First-principles data

Li5Al10Nb3V2N20 (#4)
functional: r2SCAN, an upper bound
polar well depth: 51.7 meV/atom